Simulation summary

PBE+U run on triclinic lithium iron nickel oxide (Li5Fe2Ni3O10) in P-1 (remark: another spin order may be lower) finished: magnetic moment = 13.0 μB per formula unit
HSE06 hybrid DFT run on cubic cesium terbium fluoride (Cs3TbF6) in Fm-3m (remark: other calculations of this phase find no net moment) finished: magnetic moment = 6.0 μB per formula unit
r2SCAN meta-GGA run on tetragonal CuAg2SbS4 in I-42m finished: magnetic moment = 0.00 μB per formula unit
r2SCAN meta-GGA run on tetragonal MnLa2BaTeS4 in I4/mcm finished: magnetic moment = 0.00 μB per formula unit
MS2 run on B2 CoTi in Pm-3m finished: magnetic moment = 0.91 μB per formula unit
r2SCAN meta-GGA run on TiGeSi in Cmcm finished: magnetic moment = 0.00 μB per formula unit
BEEF-vdW run on GdIn3 in Pm-3m (remark: in its own antiferromagnetic order) finished: magnetic moment = 0.00 μB per formula unit
PBE+U run on ScInCrO5 in Cmc21 (remark: another spin order may be lower) finished: magnetic moment = 2.0 μB per formula unit